compound & symmetry & case & method & remark & result \\
\hline
Ag$_3$SF & R3 & negative charge carriers (e⁻) & HSE06 with spin–orbit coupling & - & S at carrier concentration 1e+18 cm⁻³ and T = 600 K -440 uV/K; S at carrier concentration 1e+19 cm⁻³ and T = 600 K -247 uV/K; S at carrier concentration 1e+20 cm⁻³ and T = 600 K -91 uV/K \\
Ba$_2$TiGe$_2$O$_8$ & P4bm & (110) facet, GeO-terminated, with 2 O beneath, from the bulk band edges & DFT-r2SCAN & - & surface IP 6.9 eV \\
Ba$_3$Rh$_7$B$_2$ & R-3m & - & DFT-r2SCAN & - & modulus of rigidity 42.1 GPa; Young's modulus E 112 GPa; Poisson's ratio 0.33; theoretical density 9.14 g/cm³; hydrostatic bulk modulus 113 GPa; universal anisotropy index A^U 0.82 \\
Co2Sc2Se5 & Cm & - & r²SCAN+rVV10 & - & theoretical density 4.94 g/cm³; energy above the convex hull of competing phases 35 meV atom⁻¹; E$_{coh}$ 4.74 eV per atom \\
ZnTa2O6 & P42/mnm & - & DFT-r2SCAN & - & directionally averaged hole effective mass (harmonic mean) 1.887 m0 \\
Ba$_6$InGaO$_{10}$ & I-42m & biaxially strained by +1.5% in the (001) plane & DFT-PBEsol & - & average DOS within approximately ±0.4 eV of the Fermi level 1.077 states/eV per atom; energy relative to the unstrained structure 2.575 meV atom⁻¹; mean in-plane stress σ$_∥$ (positive = tensile) 1.455 GPa \\
BaPtAg & P-6m2 & - & DFT-r2SCAN & - & DOS(E$_F$) 0.32 per eV per atom \\
MnGaIrO6 & C2/c & - & r²SCAN+U & - & ΔH$_f$ -1.4 eV per atom \\
Nd$_4$MnOSe$_6$ & P6$_3$mc & 300 K & DFT-r2SCAN & - & ω at 50% κ$_{ph}$ accumulation 38 cm⁻¹; ω at 90% κ$_{ph}$ accumulation 142 cm⁻¹ \\
AgAuS$_4$ & P2/c & 300 K & DFT-r2SCAN & - & κ-weighted median phonon group velocity for transport along the most conductive direction 1.5 km/s; κ-weighted median phonon lifetime for transport along the most conductive direction 18 ps \\
Na$_2$CdOTe & P4/mmm & - & DFT-r2SCAN & - & cadmium 4d occupation number per atom 9.9; occupied Cd 4d band center relative to the valence band maximum -8.04 eV; oxygen 2p occupation number per atom 5.3; occupied O 2p band center relative to the valence band maximum -1.88 eV; tellurium 5s occupation number per atom 1.8; occupied Te 5s band center relative to the valence band maximum -9.98 eV \\
Dy$_3$TmS$_6$ & R-3 & - & r²SCAN+rVV10 & - & effective mass of electrons 1.70 m0 \\
Ba2SrSnS4 & Imma & - & r²SCAN+rVV10 & - & hole effective mass along [100] 0.75 m0; m$_h$* (∥ c) 0.89 m0; hole mass along the b-axis 0.97 m0 \\
Ca2IrB & R3m & - & DFT-PBEsol & - & basal-plane ρλ 13.73 10⁻¹⁶ Ω m²; (ρλ)_c 35.09 10⁻¹⁶ Ω m²; Poisson's ratio (Voigt–Reuss–Hill average) 0.346 \\
Au7P10I & P-31m & - & HSE06 with spin–orbit coupling & - & S (undoped, 600 K) -222 uV/K; S (undoped, 900 K) -209 uV/K \\
La$_3$Rh$_4$Si$_2$ & C2/m & - & DFT-r2SCAN & - & ħω_p (intraband, unscreened) 2.94 eV; minimum principal-axis bare plasma energy ħω_p,min 1.96 eV; position of the lowest plasmon resonance 13.51 eV; solar-weighted absorptance of an optically thick sample 45 %; T$_{lum}$ (film thickness 10 nm) 23 %; hyperbolic window width 0.00 eV \\
Mg5Ag2Ga & Pbam & - & DFT-r2SCAN & - & small-sphere absorption in water over the 400–700 nm range 8.6 μm²/μm³; small-sphere absorption in water over the 700–1350 nm range 2.1 μm²/μm³ \\
BaSrPuO$_6$ & P312 & - & DFT-HSE06 & - & calculated E$_g$ 2.4 eV \\
Rh$_4$IrPt$_5$ & P-1 & - & DFT-r2SCAN & - & DOS(E$_F$) 1.49 per eV per atom \\
K3Li3MgBr8 & R-3m & - & r²SCAN+rVV10 shifted to the HSE06 gap & - & refractive index for 589 nm light polarised normal to the c axis 1.74; refractive index n$_c$ at 589 nm 1.75 \\
MgRuGe & I4mm & - & DFT-r2SCAN & - & electric field gradient V$_{zz}$ at Mg -0.89 ×10²¹ V/m²; (V$_{xx}$ − V$_{yy}$)/V$_{zz}$ at the Mg site 0.00; magnitude of C$_Q$(Mg) 4.27 MHz; frequency of the uppermost Mg NQR line 1.28 MHz; electric field gradient V$_{zz}$ at Ru -4.01 ×10²¹ V/m²; (V$_{xx}$ − V$_{yy}$)/V$_{zz}$ at the Ru site 0.00 \\
Ba$_2$MgAl$_2$As$_4$ & C2/m & - & r²SCAN+rVV10 & - & hull distance 47 meV atom⁻¹; E$_{coh}$ 3.90 eV per atom; theoretical density 4.74 g/cm³ \\
La$_6$PdAg$_2$ & Amm2 & - & DFT-r2SCAN & - & minimum lanthanum–palladium bond distance d$_{min}$ 2.96 angstrom; minimum lanthanum–silver bond distance d$_{min}$ 3.32 angstrom \\
Nb5Ru6Pd & Immm & (001) surface, 12.7 Å film & DFT-HSE06 & doubtful: it includes the strain energy of another functional's geometry & E$_{surf}$ 2.8 J/m2 \\